Zr₆IrPt (space group I4/mmm); r²SCAN; volume 20.5 Å³/atom